Computed values

formula	symmetry	method	remark	total spin moment [μB per formula unit]
TlCrRhO4	C2/c, monoclinic	PBE+U	-	0.00
LiTh4Sb2Te3	P-3m1, trigonal	r2SCAN+rVV10	-	0.00
TlCu6S4	I4/mmm, tetragonal	r²SCAN	-	0.00
Cr2CoGe	F-43m, cubic	GGA-PBEsol	doubtful	1.03